Hf3CN2 (Immm), dilute Os solute
functional: r2SCAN
solution energy of Os: 3.22 eV
dissolution energy of osmium at saturation: 3.22 eV
misfit volume of Os: -3.7 Å³